BaAl2O(BO3)2 (space group R32); derived from HSE06, and from the study of doping limits (r2SCAN, against HSE06's band edges); width of the Fermi-level window between the doping limits 3.81 eV
CuGa3TeS4 (space group P1); derived from HSE06, and from the study of doping limits (r2SCAN, against HSE06's band edges); width of the Fermi-level window between the doping limits 0.98 eV